r2SCAN predicts that Ca2H3F (space group Pmc21) has a CaF2–CaH2 mixing energy (Pnma endmembers as reference) of 14.74 meV/atom.